DFT results

Crystal & Space group & experimental value & Functional & Remark & Result \\
\hline
orthorhombic Mg10Bi2Te7 & Imm2 & - & r²SCAN+rVV10 & - & theoretical density 4.14 g/cm3; energy above the lowest-energy combination of other phases 37 meV atom⁻¹; cohesive energy of the solid 2.94 eV/atom \\
monoclinic Sn5Se6 & C2/m & - & r²SCAN+rVV10 & - & theoretical density 5.93 g/cm3; energy above the lowest-energy combination of other phases 49 meV atom⁻¹; cohesive energy of the solid 3.47 eV/atom; density of states at the Fermi level 0.38 per eV per atom \\
MnCo2Ga3 & P4/mmm & - & DFT-r2SCAN & - & theoretical density 8.52 g/cm3; energy above the lowest-energy combination of other phases 51 meV atom⁻¹; cohesive energy of the solid 3.71 eV/atom; density of states at the Fermi level 0.44 per eV per atom \\
cubic zinc indium selenide & Fd-3m & ZnIn2Se4 (defect chalcopyrite, I-4): density 5.44 g/cm³ & r²SCAN+rVV10 & - & theoretical density 5.90 g/cm3; energy above the lowest-energy combination of other phases 27 meV atom⁻¹; cohesive energy of the solid 3.25 eV/atom \\
tetragonal Sc2MgS3 & I4/mmm & - & DFT-r2SCAN & - & theoretical density 3.29 g/cm3; energy above the lowest-energy combination of other phases 37 meV atom⁻¹; cohesive energy of the solid 5.04 eV/atom; density of states at the Fermi level 0.33 per eV per atom \\
amorphous Ta2O5-doped Al2O3 (7 mol% Ta2O5) & - & - & r²SCAN+rVV10 & a learned potential made the glass & density (d) 3.702 g/cm3; E 148.958 GPa; average cation CN 4.648; average bond length 1.826 Å; formation energy per atom (E_form) -3.203 eV/atom \\
monoclinic CsSb5Te8 & C2/m & - & r²SCAN+rVV10 & - & theoretical density 5.81 g/cm3; energy above the lowest-energy combination of other phases 20 meV atom⁻¹; cohesive energy of the solid 2.74 eV/atom \\
cubic Sc5Gd3O12 & Ia-3d & - & DFT-r2SCAN & - & theoretical density 5.54 g/cm3; energy above the lowest-energy combination of other phases 91 meV atom⁻¹; cohesive energy of the solid 7.04 eV/atom \\